Simulation summary

Within DFT-r2SCAN, orthorhombic GdNbO6Ti [Pna21] is found to have a unit cell volume of 429.1 Å³, a number of atoms in the cell of 36 and a volume per atom of 11.92 Å³.
orthorhombic BiLi3O4 [Pmn21] was studied in BLYP, where its unit cell volume (16 atoms) equals 211.6 Å³ and its volume per atom equals 13.23 Å³.